{"compound": "HfTi₂Ni₉", "space_group": "R3m", "method": "DFT-PBE", "computed E_gap [eV]": 0.00}
{"compound": "YOsIrB2", "space_group": "F222", "system": "no spin", "method": "DFT (r2SCAN)", "computed E_gap [eV]": 0.00}
{"compound": "BaHCl (barium hydride chloride)", "space_group": "P4/nmm", "method": "DD-r2SCANH with spin-orbit coupling", "computed E_gap [eV]": 5.55}
{"compound": "orthorhombic silicon disulfide", "system": "+3.6% axial strain in the [100] direction", "method": "GW (G0W0 from LDA)", "computed E_gap [eV]": 4.34}
{"compound": "CsCd₄SnSb₂", "space_group": "P4/mmm", "method": "DFT-PBEsol", "computed E_gap [eV]": 0.00}
{"compound": "D022-TiGa₃", "system": "(001) plane strained biaxially by +0.5%", "method": "DFT (r2SCAN)", "computed E_gap [eV]": 0.00, "experiment": "unstrained TiGa3 (tetragonal, I4/mmm): band gap = 0 eV (a metal, no gap)"}
{"compound": "CsHoS₂", "space_group": "P6₃/mmc", "method": "r2SCAN+rVV10", "remark": "4f levels left out", "computed E_gap [eV]": 2.49}
{"compound": "RbPbBiF₆", "space_group": "I4mm", "method": "HSEsol", "computed E_gap [eV]": 4.33}
{"compound": "Na₄Cl₃F", "space_group": "Pm3̄m", "method": "hybrid DFT (HSE06)", "computed E_gap [eV]": 6.74}
{"compound": "Y₂SiO₄(CN₂)", "space_group": "P1̄", "method": "r2SCAN+rVV10", "computed E_gap [eV]": 4.56}
{"compound": "Fe₃Co₄H", "space_group": "I4/mmm", "method": "DFT-PBE", "computed E_gap [eV]": 0.00}
{"compound": "Hf2O2STe", "space_group": "P21", "method": "DFT-PBE", "computed E_gap [eV]": 1.87}
{"compound": "RbLa₂SbO₂", "space_group": "P3̄m1", "method": "hybrid DFT (HSE06)", "computed E_gap [eV]": 0.14}
{"compound": "InAlPAs", "space_group": "Pmm2", "system": "(001) plane strained biaxially by -1.5%", "method": "DFT-PBEsol", "computed E_gap [eV]": 0.94}
{"compound": "CsZnCl3", "space_group": "Pm-3m", "method": "evGW0", "computed E_gap [eV]": 3.98}
{"compound": "RhNiTi2", "space_group": "P4/mmm", "system": "on the lattice of RhNiAl2", "method": "DFT (r2SCAN)", "computed E_gap [eV]": 0.00}